DFT results

(1 1 0) orthorhombic HgBeS2 surface (space group #33), S-terminated, with Be beneath, from the bulk band edges | r2SCAN meta-GGA | conduction band minimum below the vacuum level 4.22 eV
Rb4BeP2, slab cut parallel to the (11-20) plane, thickness: approx. 9 Å, indexing: ordered cell, substitution: Mg for outermost Be | DFT (PBEsol) | conduction band minimum below the vacuum level 2.44 eV
(1 0 0) cubic ordered In0.75Al0.25Sb surface (space group #215), terminated by half a plane of In, with 2 Sb beneath, from the bulk band edges | HSE06 hybrid DFT | conduction band minimum below the vacuum level 3.83 eV
(10-11) CdCl2-type NiI2 surface, I-terminated, with Ni beneath, from the bulk band edges | HSE06 hybrid DFT | conduction band minimum below the vacuum level 4.42 eV
(10-11) trigonal Ba3OS2 surface (space group #164), terminated by half a plane of Ba, with S, Ba and O beneath, from the bulk band edges | HSE06 hybrid DFT | conduction band minimum below the vacuum level 1.18 eV
Ag2Te4O11 (space group P-1), (100) surface, ending in O (out of AgTeO4) over half a plane of Ag2Te2, O, O, AgTeO3 (out of AgTeO4) and 3 O, from the bulk band edges | r2SCAN meta-GGA | conduction band minimum below the vacuum level 4.28 eV
Al2TeS2 (space group I41md), (100) surface, ending in Al over S and Al2Te2S2, from the bulk band edges | r2SCAN+rVV10 | conduction band minimum below the vacuum level 2.25 eV
(3 1 -1) monoclinic ordered SrSe0.25S0.75 surface (space group #12), Sr4SeS3-terminated, with Sr4SeS3 beneath, from the bulk band edges | HSE06 hybrid DFT | conduction band minimum below the vacuum level 1.82 eV
ilmenite-type MgGeO3 (space group R-3), (10-11) surface, ending in O over Ge, from the bulk band edges | r2SCAN meta-GGA | conduction band minimum below the vacuum level 4.00 eV
(0 1 0) monoclinic C10H12Br4N2Pb surface (space group #12), terminated by half a plane of Br, with 4 H beneath, from the bulk band edges | HSE06 hybrid DFT | conduction band minimum below the vacuum level 5.32 eV
MgCrO4 (space group C2/m), (110) surface, ending in half a plane of O over half a plane of O and Cr, from the bulk band edges | r2SCAN meta-GGA | conduction band minimum below the vacuum level 6.01 eV
(3 1 -1) monoclinic Ba2Cu(BO3)2 surface (space group #12), O-terminated, with B beneath, from the bulk band edges | r2SCAN meta-GGA | conduction band minimum below the vacuum level 3.37 eV
ErO(OH) (space group P21/m), (10-1) surface, ending in H over O, from the bulk band edges | r2SCAN meta-GGA (remark: 4f levels left out) | conduction band minimum below the vacuum level 1.12 eV
(0 1 0) monoclinic PbSO3 surface (space group #11), 10.6 Å thick | revTPSS | conduction band minimum below the vacuum level 2.84 eV
(-1 1 1) triclinic Hg2(H4TeO6)(H6TeO6)·2H2O surface (space group #2), H-terminated, with H, O and H2O2 beneath, from the bulk band edges | r2SCAN+rVV10 | conduction band minimum below the vacuum level 3.49 eV
Pb4SSe3 (space group P21/m), (100) surface, 8.6 Å film | DFT (PBEsol) | conduction band minimum below the vacuum level 3.61 eV